Computed values

According to DFT (r2SCAN), a (110)-oriented surface of TiNiCu intermetallic (P4/nmm, #129) (slab: large) has an Ead of H using r²SCAN of -0.88 eV.
At the DFT (r2SCAN) level, SrRh4Sn6 (I-42m) shows a 400–700 nm absorption cross section per volume of a sphere in water in the small-particle limit of 11 μm²/μm³ and a 700–1350 nm absorption cross section per volume of a sphere in water in the small-particle limit of 4.0 μm²/μm³.
At the r²SCAN+rVV10 with HSE06 band edges level, interstitial H in Sc2TeS2 (Immm, #71) shows a transition level (-/+) above Ev of 1.22 eV and a transition level (-/+) below Ec of 0.30 eV.
According to HSE06+D3, CuPt-ordered GaAlAs2 (R3m) has a magnetization M of 0.00 Bohr magnetons per atom.